{"compound": "CdSnAs2(110) [I-42d] on top of PbSe(110) [Fm-3m]", "method": "r²SCAN+rVV10 with HSE06 band edges", "valence offset (film less substrate) [eV]": -0.05}
{"compound": "InGaP2(112) [P-4m2] [zincblende (110)] on top of Ge(110) [Fd-3m], fit 2", "method": "r²SCAN+rVV10", "remark": "not checked against measurements", "valence offset (film less substrate) [eV]": -0.81, "conduction offset (film less substrate) [eV]": 0.21}
{"compound": "BaS(100) [Fm-3m] on top of BaNiF6(10-10) [R-3m]", "method": "r²SCAN+rVV10 with HSE06 band edges", "valence offset (film less substrate) [eV]": 2.63, "conduction offset (film less substrate) [eV]": 1.72}
{"compound": "SrWO4(001) [I41/a] on top of K2HgO2(001) [I4/mmm]", "method": "r²SCAN+rVV10 with HSE06 band edges", "valence offset (film less substrate) [eV]": -2.21, "conduction offset (film less substrate) [eV]": 0.45}
{"compound": "LiCl(100) [Fm-3m] on top of CuBS2(101) [I-42d]", "method": "r²SCAN+rVV10 with HSE06 band edges", "valence offset (film less substrate) [eV]": -3.71, "conduction offset (film less substrate) [eV]": 1.45}
{"compound": "P-3m1 MgCl2(0001) on Pna21 ZnCl2(010)", "method": "r²SCAN+rVV10 with HSE06 band edges", "valence offset (film less substrate) [eV]": 0.00484, "conduction offset (film less substrate) [eV]": 1.44}
{"compound": "K2O(111) [Fm-3m] on top of Pd3P2S8(0001) [P-3m1]", "method": "r²SCAN+rVV10 with HSE06 band edges", "valence offset (film less substrate) [eV]": 0.780, "conduction offset (film less substrate) [eV]": 1.47}
{"compound": "GaN(0001)B [P63mc] on top of MoS2(0001) [R3m], fit 2", "method": "r²SCAN+rVV10 with HSE06 band edges", "valence offset (film less substrate) [eV]": 0.312, "conduction offset (film less substrate) [eV]": 2.10}
{"compound": "Cs2S(100) [Pnma] on top of Sc4C3(100) [I-43d]", "method": "r²SCAN+rVV10 with HSE06 band edges", "valence offset (film less substrate) [eV]": -1.65, "conduction offset (film less substrate) [eV]": 0.599}
{"compound": "Al5C3N(0001) [P63/mmc] on top of CaS(100) [Fm-3m]", "method": "r²SCAN+rVV10 with HSE06 band edges", "valence offset (film less substrate) [eV]": 1.04, "conduction offset (film less substrate) [eV]": -0.0524}
{"compound": "BaTiO3(100) [P4mm] on top of PdP2O6(210) [Pmna]", "method": "r²SCAN+rVV10 with HSE06 band edges", "valence offset (film less substrate) [eV]": 1.57, "conduction offset (film less substrate) [eV]": 0.903}
{"compound": "ZnTe(110) [F-43m] on top of InN(11-20) [P63mc]", "method": "r²SCAN+rVV10 with HSE06 band edges", "valence offset (film less substrate) [eV]": 0.632, "conduction offset (film less substrate) [eV]": 1.98}
{"compound": "AlAs(110) [F-43m] on top of ZnSiAs2(110) [I-42d], fit 2", "method": "r²SCAN+rVV10 with dielectric-dependent hybrid r²SCAN band edges", "remark": "not checked against measurements", "valence offset (film less substrate) [eV]": -0.48, "conduction offset (film less substrate) [eV]": -0.01}
{"compound": "AlAs(110) [F-43m] on top of InGaP2(112) [P-4m2] [zincblende (110)]", "method": "r²SCAN+rVV10", "remark": "not checked against measurements", "valence offset (film less substrate) [eV]": -0.19, "conduction offset (film less substrate) [eV]": 0.10}
{"compound": "CaSnF6(01-12) [R-3] on top of Ta3N5(001) [Cmcm]", "method": "r²SCAN+rVV10 with HSE06 band edges", "valence offset (film less substrate) [eV]": -6.45, "conduction offset (film less substrate) [eV]": -0.712}
{"compound": "BaTe3(001) [P-421m] on top of La2O2Se(01-11) [P-3m1]", "method": "r²SCAN+rVV10 with HSE06 band edges", "valence offset (film less substrate) [eV]": -0.38, "conduction offset (film less substrate) [eV]": -2.25}
{"compound": "LaLuO3(100) [Pnma] on top of LaInO3(100) [Pnma]", "method": "r²SCAN+rVV10 with HSE06 band edges", "valence offset (film less substrate) [eV]": -0.156, "conduction offset (film less substrate) [eV]": 2.05}
{"compound": "MoS2(0001) [R3m] on top of CsO(010) [Immm]", "method": "r²SCAN+rVV10 with HSE06 band edges", "valence offset (film less substrate) [eV]": -0.170, "conduction offset (film less substrate) [eV]": -1.99}
{"compound": "Fd-3m Si(111) on R-3m RbTmO2(10-14)", "method": "r²SCAN+rVV10 with HSE06 band edges", "remark": "4f levels left out", "valence offset (film less substrate) [eV]": 2.29, "conduction offset (film less substrate) [eV]": -1.71}
{"compound": "Rb2HgO2(101) [I4/mmm] on top of GaP(100) [F-43m], fit 2", "method": "r²SCAN+rVV10 with HSE06 band edges", "valence offset (film less substrate) [eV]": -1.97, "conduction offset (film less substrate) [eV]": -0.792}
{"compound": "InN(11-20) [P63mc] on top of TiCoSb(110) [F-43m]", "method": "r²SCAN+rVV10 with HSE06 band edges", "valence offset (film less substrate) [eV]": -0.86, "conduction offset (film less substrate) [eV]": -1.58}
{"compound": "I-42d CdGeAs2(110) on P63/mmc WS2(0001)", "method": "r²SCAN+rVV10 with HSE06 band edges", "valence offset (film less substrate) [eV]": 0.30, "conduction offset (film less substrate) [eV]": -0.75}
{"compound": "Pnnm RuP2(101) on P42/nmc HfO2(001)", "method": "r²SCAN+rVV10 with HSE06 band edges", "valence offset (film less substrate) [eV]": 4.06, "conduction offset (film less substrate) [eV]": -1.20}
{"compound": "ZnSe(110) [F-43m] on top of MgSiAs2(110) [I-42d], fit 2", "method": "HSE06", "remark": "this method missed its lab check", "valence offset (film less substrate) [eV]": -0.56, "conduction offset (film less substrate) [eV]": 0.03}